Computed values

ScZrTi2As2 (space group I4mm) by r²SCAN → heat of formation -1.11 eV/atom
Pd8InSe2 (space group Cm) by r²SCAN → heat of formation -0.28 eV/atom
CdZn5Se3S3 (space group Pmc21) by HSE → heat of formation -0.88 eV/atom
ternary skutterudite Ge3Ir2S3 by r2SCAN+rVV10 → heat of formation -0.59 eV/atom
As2Cl4 (space group #2) by rev-vdW-DF2 → heat of formation -0.71 eV/atom
Sr3GaAlGe2 (space group #44) by r²SCAN → heat of formation -0.65 eV/atom
V3S5Se (space group #156) by r2SCAN+D3(BJ) → heat of formation -1.06 eV/atom
CuHgTeI (space group #51) by r²SCAN → heat of formation -0.22 eV/atom